DFT results

- RbK3(TeO3)2 in P-3, no. 147: r2SCAN mean Bader basin volume V_Bader of Rb 26.0 Å³, mean Bader basin volume V_Bader of K 20.4 Å³, mean Bader basin volume V_Bader of Te 24.8 Å³, mean Bader basin volume V_Bader of O 19.5 Å³
- Zr4Ir(231) slab in I4/m, no. 87: r2SCAN+rVV10 E_vac − E_F 3.71 eV
- Sc16PoTe8S15 in Cmm2, no. 35: HSEsol calculated electronic band gap E_g with SOC included 1.22 eV, ρ_calc 4.10 g cm⁻³, formation energy ΔE_cp relative to the most competing phases 41 meV per atom
- YNbSe4 in C2/c: MACE-MPA-0 (machine-learned potential) (remark: without LO-TO splitting) highest Γ-point phonon frequency 199 1/cm
- Sr2NiFeO6 in Fm-3m, no. 225: r2SCAN+U highest zero-field quadrupole resonance frequency of the O nuclei 2.74 MHz
- TiNbPdCu in P4mm, no. 99: r2SCAN interband contribution to ε_2 at 3 eV 16, interband contribution to ε_2 at 5 eV 9.9
- Ag2Sc2TiS6 in P-31m, no. 162: r2SCAN + SOC (remark: The undoped crystal's own electrons and holes change the coefficient by 10 μV/K or more up to 10¹⁸ per cm³ at 600 K and up to 10¹⁹ at 900 K, and the second set's often at heavier doping and lower temperature too. Those values hang on the gap, and on giving electrons and holes the same relaxation time. r2SCAN usually makes a gap too narrow. HSE06 gives these bands a gap of 1.23 eV) intrinsic Seebeck coefficient at 600 K 253 μV K⁻¹, intrinsic Seebeck coefficient at 900 K 237 μV K⁻¹
- ZrSiTe4 in Cmc2_1, no. 36: r2SCAN+rVV10 vibrational free energy at 50 K 26 meV per atom, vibrational free energy at 100 K 20 meV per atom, vibrational free energy at 200 K -4 meV per atom, vibrational free energy at 298 K -39 meV per atom, vibrational free energy at 600 K -189 meV per atom, vibrational free energy at 1000 K -449 meV per atom